Computed values

When Bi2Sb2STe5 in R3m is calculated with PET-OMat-S+D3(BJ) (machine-learned potential) (remark: without LO-TO splitting), the highest zone-center phonon is 198 cm-1.
When ReB2-type RuB2 is calculated with r2SCAN, the unscreened plasma energy of free electrons is 3.76 eV, the least unscreened plasma energy over polarisations is 2.27 eV, the sunlight absorbed by an opaque piece is 51 %, the daylight through a 10 nm film is 22 %, the width of hyperbolic range is 0.00 eV and the mean interband ε2 from 800 to 2500 nm is 24.
When Ba2Ag5In3 in Ibam, #72 is calculated with r2SCAN, the states at the Fermi level is 0.53 per eV per atom.
When TiMn2GaC2 in P63/mmc is calculated with r2SCAN, the largest spin moment within a sphere is 2.25 μB, the mean spin splitting in the top 1 eV of filled states is 0.016 eV, the mean spin splitting in the bottom 1 eV of empty states is 0.014 eV, the largest spin polarisation of a current is 0.0 % and the best other order less best altermagnet is 34 meV per magnetic atom.
We ran r2SCAN on a 2D sheet of NbSnSe4 in C2/m, #12 (1 layer) (remark: doubtful) and found that its work function is 5.5 eV.
When I4/mmm Ba2ZnN2(001) deposited on Fd-3m Si(100) is calculated with r²SCAN+rVV10 with HSE06 band edges, the valence offset (film less substrate) is 0.312 eV and the conduction offset (film less substrate) is 0.380 eV.
When the Fm-3m TmN(100)/I-42d AgInTe2(001) interface is calculated with r²SCAN+rVV10, the work of separation is 0.766 J/m², the shortest distance across is 2.17 Å and the interface dipole is -2.52 eV.
We ran r2SCAN on Sr3In4Ga2 in C2/m, #12 and found that its elastic constant (C46) is -5.0 GPa.